Calculated properties

| crystal | symmetry | case | theory | E_vac − E_CBM [eV] |
|---|---|---|---|---|
| MnZr(BO₃)₂ (10-14) surface | #148 | top layer O, then O and MnZrB₂O₂, from the bulk band edges | HSE06 hybrid DFT | 2.50 |
| C₁₆H₁₂MnN₂O₄ (011) surface | #2 | top layer NH, then H (out of CH), C, C, 2 C (out of C₂H) and H, from the bulk band edges | HSE06 hybrid DFT | 4.16 |
| SrLaAgTe₃ (011) surface | #63 | top layer Ag, then Te, from the bulk band edges | HSE06 hybrid DFT | 4.17 |
| InAl₄P₂As₃ (010) surface | #8 | 6.0 Å film | HISS | 4.81 |
| Cd₂SeS (001) surface | #122 | top layer half a plane of Cd, then SeS, from the bulk band edges | r2SCAN+rVV10 | 4.51 |
| Cd₂ZnTe₂Se (100) surface | #36 | top layer CdTe, then ZnSe, from the bulk band edges | r2SCAN+rVV10 | 4.23 |
| Al(OH)₂I·2H₂O (100) surface | #15 | top layer half a plane of H, then H, from the bulk band edges | r2SCAN+rVV10 | 1.03 |
| La₂OSeF₂ (10-14) surface | #166 | top layer F, then La, from the bulk band edges | HSE06 hybrid DFT | 1.83 |